{"compound": "AgGaSn₃", "space_group": "C2/m", "method": "r2SCAN", "conventional cell volume [Å³]": 512.0, "number of atoms in the cell": 20}
{"compound": "rubidium hexafluorocobaltate(III) (Rb₃CoF₆)", "space_group": "I4/mmm", "method": "PBEsol", "conventional cell volume [Å³]": 378.6, "number of atoms in the cell": 20}
{"compound": "Y₂O", "space_group": "I4₁/amd", "method": "r2SCAN", "conventional cell volume (Z = 4) [Å³]": 241.3}
{"compound": "Ti2FeCo2Sb2", "space_group": "P-4m2", "method": "r²SCAN+rVV10", "conventional cell volume (7 atoms) [Å³]": 105.4}
{"compound": "In₃PAsSb", "space_group": "C222₁", "method": "r2SCAN", "conventional cell volume [Å³]": 709.3, "number of formula units Z": 4}
{"compound": "AlNi₃Te₄Br₄", "space_group": "P1", "method": "rev-vdW-DF2", "conventional cell volume [Å³]": 285.1, "number of atoms in the cell": 12, "volume per atom [Å³]": 23.75}
{"compound": "CuMg₃₀ZnO₃₂", "space_group": "P4/mmm", "method": "r²SCAN+U", "conventional cell volume [Å³]": 595.8, "number of formula units Z": 1}
{"compound": "TiMoAl₂", "space_group": "P4/mmm", "method": "PET-OMat-S (machine-learned potential)", "conventional cell volume [Å³]": 63.01, "number of formula units Z": 1}